Computed values

Fe3Al2Si3O12 (Ia-3d)
functional: HSE06 hybrid DFT
unit cell volume (Z = 8): 1533 Å³
volume per atom: 9.580 Å³

LiF2H (R-3m, No. 166)
functional: r2SCAN+rVV10
unit cell volume (hexagonal axes): 97.14 Å³
number of atoms in the cell: 12

Al2Pt2LaB (P4/mmm, No. 123)
functional: vdW-DF
unit cell volume (Z = 1): 111.0 Å³
volume per atom: 18.50 Å³

Ga3B3N4P2 (P3m1)
functional: rev-vdW-DF2
unit cell volume (Z = 1): 143.1 Å³

AlGaCoO4 (P4_122, No. 91)
functional: r2SCAN+U
unit cell volume: 276.6 Å³
number of atoms in the cell: 28

CdSn2MgO4 (Pm, No. 6)
functional: MACE-MPA-0 (machine-learned potential)
unit cell volume: 135.9 Å³
number of formula units Z: 1

La4N2Se3 (C2/c, No. 15)
functional: HSE06 hybrid DFT
unit cell volume (36 atoms): 914.3 Å³

perovskite CrErO3
functional: GGA-PBE
unit cell volume (20 atoms): 218.2 Å³